compound & symmetry & case & method & remark & substitution energy [eV] \\
\hline
scrutinyite-type SnO2 & - & rhenium-for-tin substitution, sublattice concentration 1/8 & PBEsol & - & 1.84 \\
YRhAu2 & P4/mmm & Hf_Y, 1 of 8 replaced & HSE06 & - & 0.81 \\
Ba2GaBi5 & I4mm & Sn substituting for Bi (12-fold site), 1 in 20 & PET-OMat-S (machine-learned potential) & - & -0.09 \\
Ag2CuSbSe4 & I-42m & Li_Ag, 1 of 8 replaced & r2SCAN+D4+SOC & doubtful: it includes the strain energy of another functional's geometry & -1.99 \\
1T'-TaTe2 & C2/m & Ti substituting for Ta (site 1 of 2), 1 in 9 & rev-vdW-DF2 & - & -0.96 \\
V7Ge & Pm-3 & Al substituting for Ge, 1 in 4 & PET-OMat-S (machine-learned potential) & - & 0.68 \\
Ti4Mo3Al9 & P4/mmm & W_Ti (site 2 of 3), 1 of 8 replaced & r2SCAN & - & 1.13 \\
4H(a)-tantalum(IV) selenide & - & Sn_Se (site 1 of 4), 1 of 32 replaced & r2SCAN & doubtful: it includes the strain energy of another functional's geometry & 2.18 \\
germanium(IV) selenide & I-42d & Co_Ge, 1 of 10 replaced & r2SCAN & - & 1.38 \\
ordered Cd0.25Zn0.75S0.5Se0.5 & Cm & Au_Cd, 1 of 4 replaced & WC & doubtful: it includes the strain energy of another functional's geometry & 2.39 \\
magnesium monoxide & Ibam & N_O (site 1 of 3), 1 of 24 replaced & PBEsol & - & 5.93 \\
ordered In0.375Ga0.625P0.25As0.75 & P1 & Be_Ga (site 1 of 5), 1 of 10 replaced & HSE06 & doubtful: it includes the strain energy of another functional's geometry & 1.13 \\